Calculated properties

When Ti2V2C3N (space group No. 166) is calculated with PBEsol+DMFT, the Sommerfeld coefficient is 10.480 mJ/(mol K²).
We ran PBEsol on MgPb2SSe2 (space group P-3m1) and found that its S(298.15 K) is 257.70 J/(mol K).